DFT results

When Bi2In6Ba (space group P4/mmm) is calculated with r2SCAN+rVV10, the unscreened intraband plasma energy is 4.91 eV, the energy of the lowest-lying plasmon is 10.63 eV, the plasmonic FOM (−Re ε/Im ε) at 633 nm is 0.81, the solar absorptance of an opaque sample is 26 %, the luminous transmittance of a 10 nm thick film is 15 % and the spectral extent of optical hyperbolicity is 0.00 eV.

When RbTlAu2S2 (space group Amm2) is calculated with r2SCAN+rVV10, the electric field gradient V_zz at Rb is -5.01 ×10²¹ V/m², the electric field gradient asymmetry η at the rubidium nucleus is 0.86, the absolute value of eQV_zz/h at the rubidium nucleus is 16.2 MHz, the position of the highest-frequency peak in the rubidium NQR spectrum is 9.04 MHz and the electric field gradient V_zz at Tl is 12.6 ×10²¹ V/m².

When Cd3Hg2SeS4 (space group I-4m2) is calculated with r²SCAN, the E_f is -0.57 eV/atom.

We ran r²SCAN on CaAl2SiO4(OH)4 (space group I41/a) and found that its absolute value of eQV_zz/h at the aluminum nucleus is 2.81 MHz, its position of the highest-frequency peak in the aluminum NQR spectrum is 0.829 MHz, its electric field gradient V_zz at H is 4.30 ×10²¹ V/m², its electric field gradient asymmetry η at the hydrogen nucleus is 0.03, its absolute value of eQV_zz/h at the hydrogen nucleus is 0.297 MHz and its position of the highest-frequency peak in the hydrogen NQR spectrum is 0.225 MHz.

We ran r²SCAN on CuScOS (space group R-3m) and found that its harmonic mean of the directional hole effective masses is 0.862 m_0.

We ran r2SCAN+rVV10 on SnCaTl2Cl6 (space group R3) and found that its convex hull distance ΔE_hull is 49 meV/atom, its cohesive energy of the solid is 3.49 eV/atom, its mass density is 4.30 g/cm^3 and its spin-orbit-corrected formation energy per atom is -1.623 eV/atom.

When the interface of GaAs0.6875P0.1875Sb0.125 with Si1−xGex (x = 0.875), (110) orientation, at the in-plane lattice constant of Ge is calculated with HSE06 + spin-orbit coupling, the band offset VBM(GaAs0.6875P0.1875Sb0.125) − VBM(Si0.125Ge0.875) is -0.378 eV, the calculated bandgap of GaAs0.6875P0.1875Sb0.125 is 1.25 eV and the calculated bandgap of Si0.125Ge0.875 is 0.767 eV.

When Pt5CoFe2 (space group Pbam) is calculated with r²SCAN, the fractional change in magnetic moment per fractional change in volume is 0.40 and the hydrostatic bulk modulus is 234 GPa.

We ran r²SCAN on Li2EuGeS4 (space group I-42m) and found that its absolute value of eQV_zz/h at the europium nucleus is 31.6 MHz, its position of the highest-frequency peak in the europium NQR spectrum is 9.48 MHz, its electric field gradient V_zz at Ge is 0.73 ×10²¹ V/m², its electric field gradient asymmetry η at the germanium nucleus is 0.00, its absolute value of eQV_zz/h at the germanium nucleus is 3.45 MHz and its position of the highest-frequency peak in the germanium NQR spectrum is 0.576 MHz.

When F_Se in Ga3Cu3SiSe8 (space group P-4) (4h site at (0.25, 0.25, 0.39)) is calculated with r2SCAN with HSE06 band edges, the emission FWHM at 300 K for hole capture in charge state 0 is 0.38 eV.

We ran HSE06 on Ag5Br7 (space group P-1) and found that its calculated band-gap energy is 0.00 eV.

When Bi2SiS5 (space group P212121) is calculated with r2SCAN+rVV10, the volume per atom is 26.0 Å3/atom.

We ran r²SCAN on TiZrSb (space group I4/mmm) and found that its shear modulus μ is 51.5 GPa, its elastic modulus (E) is 135 GPa, its ν is 0.31, its mass density is 6.99 g/cm^3, its hydrostatic bulk modulus is 119 GPa and its universal elastic anisotropy (A_U) is 1.1.

When holes in Ag2HfTeO6 (space group R3) is calculated with HSE06 + spin-orbit coupling, the absolute Seebeck coefficient S(T = 900 K) at doping level N = 1e+18 cm⁻³ is 857 μV/K, the absolute Seebeck coefficient S(T = 900 K) at doping level N = 1e+19 cm⁻³ is 658 μV/K, the absolute Seebeck coefficient S(T = 900 K) at doping level N = 1e+20 cm⁻³ is 460 μV/K and the absolute Seebeck coefficient S(T = 900 K) at doping level N = 1e+21 cm⁻³ is 261 μV/K.

When ZnMg2F6 (space group P-3m1) (300 K) is calculated with r²SCAN, the median MFP of heat-carrying phonons is 21 nm, the median group speed of heat-conducting phonon modes is 2.8 km/s and the τ_median of heat-conducting phonons is 6.1 ps.

When 6H-SiC (0001) contacted by VNi2 is calculated with r²SCAN, the specific interfacial energy is 1.44 J/m^2.